Computed values

Compound	Space group	Theory	Remark	Result
amorphous Si53N31H16 at 2.322 g/cm³	-	r2SCAN+rVV10	a learned potential made the glass	modulus of elasticity 122 GPa; mean coordination number (MCN) 3.62; avg. bond length 1.975 Å; formation energy -0.453 eV per atom; hydrostatic pressure -2.1 GPa
KGaAl2SnP4	P63mc	r2SCAN+rVV10	-	modulus of elasticity 97 GPa